Computed values

monoclinic Li3NiCoMnO6 in C2, no. 5 was studied in revPBE, where its volume of the unit cell (24 atoms) equals 211.4 Å³.
orthorhombic WPt3 in Pmmn, no. 59 was studied in PBEsol, where its volume of the unit cell (Z = 2) equals 120.1 Å³.
Within PBEsol, cubic LiCoSc2 in Fm-3m, no. 225 is found to have a volume of the unit cell of 255.9 Å³ and a number of atoms in the cell of 16.
Within PBEsol, monoclinic GaAl3As2PBi in Cm, no. 8 is found to have a volume of the unit cell of 386.2 Å³ and a number of atoms in the cell of 16.
Within r2SCAN+rVV10, cubic VCr2 in Fd-3m, no. 227 is found to have a volume of the unit cell (24 atoms) of 294.0 Å³.
orthorhombic Ba2Al3NiGe4 in C222, no. 21 was studied in r2SCAN (remark: doubtful: it relaxed to a cell whose proportions differ from the given one's by over 8%), where its volume of the unit cell equals 452.7 Å³ and its number of atoms in the cell equals 20.
Within SOGGA11, hexagonal Ta4C2PS in P-6m2, no. 187 is found to have a volume of the unit cell of 110.8 Å³ and a number of atoms in the cell of 8.
Ru3Co in P63/mmc was studied in MACE-MPA-0 (machine-learned potential), where its volume of the unit cell (Z = 2) equals 104.4 Å³ and its volume per atom equals 13.05 Å³.
rhombohedral AlPO4 in R3m, no. 160 was studied in r2SCAN, where its volume of the unit cell (hexagonal axes, Z = 9) equals 909.4 Å³.
LiNO3 in R-3c was studied in HSE06, where its volume of the unit cell (hexagonal axes) equals 291.6 Å³ and its number of atoms in the cell equals 30.
Within optB88-vdW, hexagonal SnSe2 in P6_3/mmc, no. 194 is found to have a volume of the unit cell (6 atoms) of 159.6 Å³.
Within SevenNet-0 (machine-learned potential), orthorhombic HfZrV6N8 in Fmmm, no. 69 is found to have a volume of the unit cell of 608.6 Å³ and a number of formula units Z of 4.